EuCuTeO6 (P-31c), at 300 K by DFT (r2SCAN) => median mean free path of heat-carrying phonons 39 nm, median group velocity of heat-carrying phonons 2.7 km/s, median lifetime of the phonons responsible for heat conduction 14 ps